When NiPd5Co4 [#10] is calculated with PBEsol, the unit cell volume is 126.6 Å³, the number of atoms in the cell is 10 and the volume per atom is 12.66 Å³. We ran PET-OMat-S (machine-learned potential) on In3Ga2P4As [Imm2] and found that its unit cell volume is 494.3 Å³, its number of formula units Z is 2 and its volume per atom is 24.72 Å³.